Computed values

When LaNiGa3 in I4mm (-0.75% uniaxial strain along [001]) is calculated with r2SCAN meta-GGA, the electronic DOS in a window of about ±0.2 eV centered on the Fermi energy is 0.460 states/eV per atom, the elastic strain energy is 0.373 meV per atom and the stress along the uniaxial loading direction (positive for tension) is -0.762 GPa.